| compound | symmetry | theory | result |
|---|---|---|---|
| C9H12BIO5 | P-1 | r2SCAN+rVV10 | EFG Vzz (B) 3.06 ×10²¹ V/m²; B quadrupolar asymmetry parameter ηQ 0.35; abs(CQ) for B 3.01 MHz; position of the highest-frequency peak in the boron NQR spectrum 1.53 MHz; EFG Vzz (I) 112 ×10²¹ V/m²; I quadrupolar asymmetry parameter ηQ 0.15 |
| SrAgSBr | R3̄m, rhombohedral | r2SCAN+rVV10 | EFG Vzz (Ag) -0.52 ×10²¹ V/m²; Ag quadrupolar asymmetry parameter ηQ 0.00; EFG Vzz (Sr) 1.08 ×10²¹ V/m²; Sr quadrupolar asymmetry parameter ηQ 0.00; abs(CQ) for Sr 7.94 MHz; position of the highest-frequency peak in the strontium NQR spectrum 1.32 MHz |